crystal, symmetry, case, functional, remark, surface ionisation energy [eV]
(131)-oriented Ca₅GeSe₆ surface, C2/m, "outermost layer Ca₅GeSe₆, subsurface Ca₅GeSe₆, from the bulk band edges", r2SCAN+rVV10, -, 4.8
(001)-oriented CrCoSi surface, Pnma, "outermost layer Cr, subsurface Si, from the bulk band edges", hybrid DFT (HSE06), -, 4.1
MgHfO3, R-3, "(0001) surface, ending in Mg over 3 O, from the bulk band edges", DFT (r2SCAN), -, 6.0
BaMn2P2, I4/mmm, "(101) surface, ending in P over Mn, from the bulk band edges", DFT (r2SCAN), -, 4.4
(101̄4)-oriented rhombohedral LaFeO₃ surface, R3̄c, "outermost layer O, subsurface LaFeO, from the bulk band edges", r2SCAN+U, -, 5.9
(121̄)-oriented KN₃O₄ surface, P2₁/c, -, DFT (r2SCAN), -, 7.3
(110)-oriented Ag₂HgGeSeS₃ surface, Cm, "outermost layer a half-occupied layer of Hg, subsurface S, from the bulk band edges", hybrid DFT (HSE06), -, 5.9
(310)-oriented Ca₄GeSiO₈ surface, F4̄3m, -, DFT (r2SCAN), -, 4.5
(010)-oriented Zn₃GeF₈ surface, Cm, "outermost layer Zn₃GeF₈, subsurface Zn₃GeF₈, from the bulk band edges", DFT (r2SCAN), -, 7.3
(001)-oriented BaLaCuS₃ surface, Pnma, "outermost layer Ba, subsurface S, from the bulk band edges", DFT (r2SCAN), -, 3.5
RhAsS, Pca21, "(010) surface, ending in S over Rh, from the bulk band edges", DFT (r2SCAN), -, 5.9
(011)-oriented YBi₁₅O₂₄ surface, Pm, "outermost layer 2 O, subsurface O and 2 O, from the bulk band edges", DFT (r2SCAN), -, 5.7
(201̄)-oriented Ag₂Al₂Te₃Se surface, C2, "outermost layer Ag, subsurface Se, from the bulk band edges", hybrid DFT (HSE06), -, 5.7
(101̄)-oriented MgCdTe₂ surface, Pm, "outermost layer a half-occupied layer of Cd, subsurface Te, from the bulk band edges", r2SCAN+rVV10, -, 5.2
(112̄0)-oriented Lu₂O₂Se surface, P3̄m1, 5.6 Å slab, DFT (r2SCAN), -, 4.4
(110)-oriented Cs₂P₃ surface, Fmmm, "outermost layer Cs, subsurface 2 P, from the bulk band edges", hybrid DFT (HSE06), -, 2.9
(102)-oriented Ag₂GaAlSe₄ surface, I4̄, "outermost layer Se, subsurface Ag₂GaAlSe₂, from the bulk band edges", r2SCAN+rVV10, -, 5.8
SiTe, Pnma, (011) surface, r2SCAN+D4, -, 4.6
AgCd2AlS4, I-42m, "(110) surface, ending in S over 2 Cd, from the bulk band edges", DFT (r2SCAN), -, 6.2
(001)-oriented Ca₂Sb₂S₅ surface, P2₁/c, "outermost layer Sb, subsurface S, Sb and S, from the bulk band edges", hybrid DFT (HSE06), -, 5.6
Zn3(HPO4)(SeO3)2·H2O, P-1, "(21-1) surface, ending in O over HO8Se, from the bulk band edges", DFT (r2SCAN), -, 7.5
CsTmZnTe3, Cmcm, "(001) surface, ending in half a plane of CsZnTe over Te, from the bulk band edges", hybrid DFT (HSE06), 4f levels left out, 4.7
(110)-oriented K₂TiO₃ surface, Cmcm, -, DFT (r2SCAN), -, 3.0
(010)-oriented AgGaSeS surface, Cc, -, r2SCAN+rVV10, -, 6.0
(011)-oriented ZrSnF₆ surface, P2/c, "outermost layer F, subsurface F and ZrF, from the bulk band edges", hybrid DFT (HSE06), -, 8.0
(11̄0)-oriented Gd₃AuO₆ surface, P1̄, -, DFT (r2SCAN), -, 5.9
(001)-oriented KNaGdNbO₅ surface, P4/nmm, "outermost layer a half-occupied layer of K, subsurface O, from the bulk band edges", hybrid DFT (HSE06), -, 4.7
(010)-oriented RhSbO₄ surface, P2₁/c, 6.9 Å slab, BLYP, -, 5.8
Ag2S2O7, P-1, "(010) surface, ending in O over O, from the bulk band edges", hybrid DFT (HSE06), -, 8.4
TiSnO4, Cmmm, "(110) surface, ending in O over Sn, from the bulk band edges", hybrid DFT (HSE06), -, 9.3
TaVO4, C2/m, "(001) surface, ending in 2 O over VO, from the bulk band edges", hybrid DFT (HSE06), -, 6.1
(010)-oriented C₂₂H₂₄CuN₄O₄ surface, P1̄, "outermost layer H (out of C₂H), subsurface CH₂, 2 C (out of C₂H) and H, from the bulk band edges", r2SCAN+rVV10, -, 5.2